Simulation summary

We ran DFT-HSE06 on Ba₂CaO₅Si [P-42m, tetragonal] and found that its calculated band gap is 4.21 eV.

We ran DFT-r2SCAN on a neutral Sb interstitial in Ga6PSb5 [Pmm2] (24-atom cell) and found that its maximum displacement of a host atom from its unrelaxed position is 1.556 Å.